Formula & Symmetry & Case & Functional & Result \\
\hline
MgAl2S4 & Pnma & Li on Mg's site & r2SCAN with HSE06 band edges & unpaired-electron count n$_{unp}$ at a net charge of +1 0.00; unpaired-electron count n$_{unp}$ at a net charge of 0 1; unpaired-electron count n$_{unp}$ at a net charge of -1 0.00 \\
sodium palladium oxide Na$_{2}$PdO$_{2}$ & Immm & substitutional C impurity at the O site & r2SCAN with HSE06 band edges & ZPL (h⁺ capture at q = -1) 1.98 eV; reorganisation energy λ for hole capture by a centre of charge -1 0.36 eV; mean phonon energy ħω for hole capture at q = -1 59 meV; lower-bound Huang-Rhys factor for capture of a hole by the defect with charge -1 6.2; classical barrier for nonradiative hole capture in charge state -1 1.80 eV; PL peak position for radiative hole capture by the -1 charge state 1.62 eV \\
BaFScSe$_{2}$ & P4/mmm & - & r²SCAN & V$_{zz}$(Ba) 0.94 ×10²¹ V/m²; Ba-site field-gradient asymmetry parameter 0.00; magnitude of C$_{Q}$(Ba) 5.35 MHz; position of the highest-frequency peak in the barium NQR spectrum 2.68 MHz; V$_{zz}$(Sc) -1.88 ×10²¹ V/m²; Sc-site field-gradient asymmetry parameter 0.00 \\
CaMnO(AsO4) & P212121 & - & r2SCAN+U & average atomic basin volume of calcium from Bader analysis 12.3 Å^3; average atomic basin volume of manganese from Bader analysis 7.9 Å^3; average atomic basin volume of arsenic from Bader analysis 7.5 Å^3; average atomic basin volume of oxygen from Bader analysis 14.4 Å^3 \\